formula	space group	theory	result
MnFe3	P-6m2	DFT-PBEsol	unit cell volume (Z = 1) 39.66 Å³; volume per atom 9.915 Å³
NiAl2	P-3m1	MS2	unit cell volume (3 atoms) 40.32 Å³